Task: estimate the PBEsol+DMFT result for a (110)-cut slab of ordered W0.5Mo0.5Ge2 (thickness ≈ 9 Å, Ti substituted for the outermost Mo).
Answer: electronic specific heat coefficient C_el/T 7.077 mJ/(mol K²)

Q: What does PBEsol+DMFT give for hexagonal CoPb8 (P-62m, no. 189)?
A: The electronic specific heat coefficient C_el/T is 15.489 mJ/(mol K²).

Q: What does PBEsol+DMFT give for PdTeSe (Pmn21)?
A: The electronic specific heat coefficient C_el/T is 2.778 mJ/(mol K²).

Q: What does PBEsol+DMFT give for rhombohedral Zr2WTi3 (R-3m, no. 166)?
A: The electronic specific heat coefficient C_el/T is 24.888 mJ/(mol K²).

Task: estimate the PBEsol+DMFT result for NbNi (P21/m).
Answer: electronic specific heat coefficient C_el/T 6.370 mJ/(mol K²)

Q: What does PBEsol+DMFT give for cubic titanium phosphide (TiP) (Fm-3m, no. 225) (at the lattice parameters of ScP)?
A: The electronic specific heat coefficient C_el/T is 5.550 mJ/(mol K²).

Q: What does PBEsol+DMFT give for the (101) surface of SrRh2Sn2 (I4/mmm) (4.1 Å film)?
A: The electronic specific heat coefficient C_el/T is 12.650 mJ/(mol K²).

Q: What does PBEsol+DMFT give for tetragonal NdCo2P2 (I4/mmm, no. 139)?
A: The electronic specific heat coefficient C_el/T is 33.570 mJ/(mol K²).

Task: estimate the PBEsol+DMFT result for Heusler TiCo2Al ((001) plane strained biaxially by +3.6%).
Answer: electronic specific heat coefficient C_el/T 16.364 mJ/(mol K²)

Q: What does PBEsol+DMFT give for tetragonal Sc2TiZnN (P4/mmm, no. 123) (-3% uniaxial deformation along [001])?
A: The electronic specific heat coefficient C_el/T is 7.285 mJ/(mol K²).

Q: What does PBEsol+DMFT give for Zr4NiGaN2 (P-6m2) (on the lattice of Ti4NiGaN2)?
A: The electronic specific heat coefficient C_el/T is 14.072 mJ/(mol K²).

Q: What does PBEsol+DMFT give for tetragonal TiCo4Al3 (I4/mmm, no. 139) (6 GPa)?
A: The electronic specific heat coefficient C_el/T is 24.480 mJ/(mol K²).